Calculated properties

Zn on 4H-SiC(0001) by r2SCAN with HSE06 band edges (remark: this method failed its lab check) → n-type barrier height 1.50 eV, p-type barrier height 1.63 eV
tantalum nitride (10-10) (P-62m)/Sb2AsS2 (20-1) (C2/m) contact by r2SCAN+rVV10 with HSE06 band edges (remark: this method failed a lab check: a barrier's change between two metals on one substrate) → n-type barrier height 0.47 eV, p-type barrier height 0.14 eV